Calculated properties

crystal  system  functional  remark  result
non-crystalline O60Sn20Zn20  Cu interstitial defect (Cu(i)), mean value across sites, Fermi level pinned to the valence band edge, Cu reservoir: fcc metal  r²SCAN  the same calculation in HSE06 failed its lab check; a learned potential made the glass; only 1 of 6 sites gave a value  formation energy (charge 0) 1.56 eV; formation energy (charge -1) 3.37 eV
non-crystalline O66.67Si33.33  Cl at the O position (Cl(O)), site average at EF = Ev, μ values from the Cl2 and O2 molecules  r²SCAN  the same calculation in HSE06 failed its lab check; a learned potential made the glass  formation energy (charge +1) 1.30 eV; formation energy (charge 0) 5.34 eV; formation energy (charge -1) 9.24 eV
non-crystalline O66.67Si16.67Zr16.67  Hf at the Zr position (Hf(Zr)), site-averaged, EF at the VBM, relative to hcp Hf and ω-Zr  r²SCAN  the same calculation in HSE06 failed its lab check; a learned potential made the glass  formation energy (charge +1) -0.18 eV; formation energy (charge 0) -0.14 eV; formation energy (charge -1) 4.05 eV
non-crystalline Al18.18O63.64Zr18.18  W at the Zr position (W(Zr)), site average, Fermi energy at the valence band edge, referenced to body-centred cubic W and hexagonal ω-Zr  r²SCAN  the same calculation in HSE06 failed its lab check; a learned potential made the glass  formation energy (charge +2) 0.95 eV; formation energy (charge +1) 3.19 eV; formation energy (charge 0) 6.09 eV; formation energy (charge -1) 9.66 eV